When MgSeCl₆ (space group R3̄) is calculated with r²SCAN+rVV10, the unit cell volume (hexagonal axes, 24 atoms) is 541.2 Å³.

We ran DFT (PBEsol) on VNi₄Ga (space group P1̄) (remark: doubtful: it relaxed to a cell whose proportions differ from the given one's by over 8%) and found that its unit cell volume is 66.94 Å³ and its number of formula units Z is 1.

We ran r²SCAN+rVV10 on KZn₂TlSb₂ (space group P3̄m1) and found that its unit-cell volume (Z = 1) is 177.8 Å³.

When AlGa₂B₆ (space group R3̄m) is calculated with DFT (PBEsol), the unit cell volume (hexagonal axes, Z = 3) is 243.3 Å³.